DFT results

With DFT (r2SCAN), we obtain for barium peroxide (Cmce) a hull distance of 73 meV/atom, a cohesive energy of 4.59 eV atom⁻¹ and a mass per unit volume of 5.31 g/cm³. In the lab, BaO2 (tetragonal, I4/mmm) shows a density of 5.43 g/cm³.

With r2SCAN+U, we obtain for FeV(PO4)2F2 (P-1) a hull distance of 46 meV/atom and a mass per unit volume of 3.33 g/cm³.

Calculations on MgZnCoF6 (P-31c) with r2SCAN+U yield a hull distance of 34 meV/atom and a mass per unit volume of 4.35 g/cm³.

Calculations on La2SnS5 (Pbam) with DFT (r2SCAN) yield a hull distance of 0.0 meV/atom, a cohesive energy of 5.02 eV atom⁻¹, a mass per unit volume of 5.07 g/cm³ and a formation enthalpy with spin-orbit coupling of -1.782 eV atom⁻¹.

With DFT (r2SCAN), we obtain for Na2CrF8 (C2/m) a hull distance of 25 meV/atom, a cohesive energy of 3.58 eV atom⁻¹ and a mass per unit volume of 2.89 g/cm³.

With r2SCAN+U+rVV10, we obtain for α-cobalt iodide a hull distance of 0.0 meV/atom, a mass per unit volume of 5.53 g/cm³ and a formation enthalpy with spin-orbit coupling of -0.260 eV atom⁻¹. Experimentally, it has a density of 5.68 g/cm³ (288 to 298 K) and a formation enthalpy of -88.7 kJ/mol (298 K).

Calculations on ScPaV2O8 (I-4) with DFT (r2SCAN) yield a hull distance of 64 meV/atom, a cohesive energy of 6.74 eV atom⁻¹, a mass per unit volume of 6.25 g/cm³ and a formation enthalpy with spin-orbit coupling of -3.214 eV atom⁻¹.

Calculations on CsAgPmCl5 (C2/c) with r2SCAN+rVV10 (remark: 4f levels left out) yield a hull distance of 71 meV/atom and a mass per unit volume of 3.60 g/cm³.

Calculations on Cs2Bi2PaTe6 (C2/m) with r2SCAN+rVV10 yield a hull distance of 19 meV/atom, a cohesive energy of 3.42 eV atom⁻¹, a mass per unit volume of 5.86 g/cm³ and a formation enthalpy with spin-orbit coupling of -0.779 eV atom⁻¹.

With r2SCAN+rVV10, we obtain for C15H16N2O3S (P-1) a hull distance of 187 meV/atom, a cohesive energy of 4.91 eV atom⁻¹ and a mass per unit volume of 1.45 g/cm³.

Calculations on RbCuSbCl5 (C2/c) with r2SCAN+rVV10 yield a hull distance of 56 meV/atom, a cohesive energy of 3.05 eV atom⁻¹, a mass per unit volume of 3.26 g/cm³ and a formation enthalpy with spin-orbit coupling of -1.251 eV atom⁻¹.

With r2SCAN+rVV10, we obtain for RbPuSn2F8 (P2/m) a hull distance of 81 meV/atom, a cohesive energy of 4.63 eV atom⁻¹, a mass per unit volume of 5.79 g/cm³ and a formation enthalpy with spin-orbit coupling of -3.064 eV atom⁻¹.

Calculations on WO(SO4)2 (P21/c) with r2SCAN+rVV10 yield a hull distance of 0.0 meV/atom, a cohesive energy of 4.94 eV atom⁻¹, a mass per unit volume of 4.04 g/cm³ and a formation enthalpy with spin-orbit coupling of -1.588 eV atom⁻¹.

With r2SCAN+rVV10, we obtain for Rb2PaI5Br (I4mm) a hull distance of 25 meV/atom, a cohesive energy of 3.42 eV atom⁻¹, a mass per unit volume of 4.68 g/cm³ and a formation enthalpy with spin-orbit coupling of -1.493 eV atom⁻¹.

Calculations on Ba4SrIr (C2/m) with DFT (r2SCAN) yield a hull distance of 77 meV/atom, a cohesive energy of 2.96 eV atom⁻¹, a mass per unit volume of 4.40 g/cm³ and a formation enthalpy with spin-orbit coupling of -0.099 eV atom⁻¹.

With r2SCAN+rVV10, we obtain for ordered K1.5Na0.5PaSe3 (C2/m) a hull distance of 34 meV/atom, a cohesive energy of 4.43 eV atom⁻¹, a mass per unit volume of 4.97 g/cm³ and a formation enthalpy with spin-orbit coupling of -1.606 eV atom⁻¹.

Calculations on NaSeO2 (P2/c) with r2SCAN+rVV10 yield a hull distance of 43 meV/atom, a cohesive energy of 3.70 eV atom⁻¹ and a mass per unit volume of 3.65 g/cm³.

With DFT (r2SCAN), we obtain for Ba5MnN5 (C2/m) a hull distance of 0.0 meV/atom, a cohesive energy of 4.20 eV atom⁻¹ and a mass per unit volume of 4.97 g/cm³.

Calculations on C16H19BrN2O2 (P21) with r2SCAN+rVV10 yield a hull distance of 199 meV/atom, a cohesive energy of 4.77 eV atom⁻¹ and a mass per unit volume of 1.63 g/cm³.

With r2SCAN+U, we obtain for LiCr3O8 (C2/m) a hull distance of 0.0 meV/atom and a mass per unit volume of 3.44 g/cm³.

With r2SCAN+rVV10, we obtain for Rb2NaPbCl5 (Cmc21) a hull distance of 37 meV/atom, a cohesive energy of 3.34 eV atom⁻¹, a mass per unit volume of 3.58 g/cm³ and a formation enthalpy with spin-orbit coupling of -1.926 eV atom⁻¹.

With r2SCAN+rVV10, we obtain for Sr2BiGaTe5 (Cmc21) a hull distance of 14 meV/atom, a cohesive energy of 3.52 eV atom⁻¹, a mass per unit volume of 6.03 g/cm³ and a formation enthalpy with spin-orbit coupling of -1.050 eV atom⁻¹.

With r2SCAN+rVV10, we obtain for CsNaTeCl6 (P312) a hull distance of 59 meV/atom, a cohesive energy of 2.81 eV atom⁻¹, a mass per unit volume of 2.62 g/cm³ and a formation enthalpy with spin-orbit coupling of -1.442 eV atom⁻¹.

With r2SCAN+rVV10, we obtain for Sn2SbCl7 (C2/c) a hull distance of 64 meV/atom, a cohesive energy of 3.00 eV atom⁻¹, a mass per unit volume of 3.48 g/cm³ and a formation enthalpy with spin-orbit coupling of -1.098 eV atom⁻¹.

Calculations on MgCu2P4 (Fddd) with DFT (r2SCAN) yield a hull distance of 70 meV/atom, a cohesive energy of 3.54 eV atom⁻¹ and a mass per unit volume of 3.94 g/cm³.

With r2SCAN+rVV10, we obtain for Rb3Er3PuS8 (R-3m) (remark: 4f levels left out) a hull distance of 15 meV/atom, a mass per unit volume of 4.96 g/cm³ and a total moment (4f moments not included) of 4 μB per formula unit.

Calculations on Y3ScS6 (Pnnm) with DFT (r2SCAN) yield a hull distance of 13 meV/atom, a cohesive energy of 5.76 eV atom⁻¹ and a mass per unit volume of 3.98 g/cm³.

Calculations on Li4CrW2SbO12 (P1) with r2SCAN+U yield a hull distance of 44 meV/atom and a mass per unit volume of 6.33 g/cm³.

With r2SCAN+rVV10, we obtain for Hf2TeS6 (C2/m) a hull distance of 71 meV/atom, a cohesive energy of 4.98 eV atom⁻¹, a mass per unit volume of 5.28 g/cm³ and a formation enthalpy with spin-orbit coupling of -1.161 eV atom⁻¹.

Calculations on Ba2CaUS6 (P21/c) with r2SCAN+rVV10 yield a hull distance of 0.0 meV/atom, a cohesive energy of 5.19 eV atom⁻¹, a mass per unit volume of 4.55 g/cm³ and a formation enthalpy with spin-orbit coupling of -2.094 eV atom⁻¹.

Calculations on Rb3K2AuP2 (R-3m) with r2SCAN+rVV10 yield a hull distance of 0.0 meV/atom, a cohesive energy of 2.38 eV atom⁻¹, a mass per unit volume of 3.95 g/cm³ and a formation enthalpy with spin-orbit coupling of -0.477 eV atom⁻¹.

Calculations on Cs4Bi2O5 (Cm) with r2SCAN+rVV10 yield a hull distance of 28 meV/atom, a cohesive energy of 3.54 eV atom⁻¹, a mass per unit volume of 5.74 g/cm³ and a formation enthalpy with spin-orbit coupling of -1.450 eV atom⁻¹.